## triclinic CF7NO [#1]
r2SCAN+rVV10 results
cell volume V (Z = 1): 121.0 Å³
volume per atom: 12.10 Å³